DFT results

crystal; functional; result
film of Cm AlGa₃N₄ (010) [wurtzite (11-20)] on Cmc2₁ Bi₂SiO₅ (100); r²SCAN+rVV10; d_min (film–substrate) 1.79 angstrom
film of I4/mmm Pt₂Si (112) on P6₃/mmc AgAlO₂ (101̄0); r²SCAN+rVV10; "d_min (film–substrate) 1.73 angstrom; dipole potential step across the interface 0.35 eV"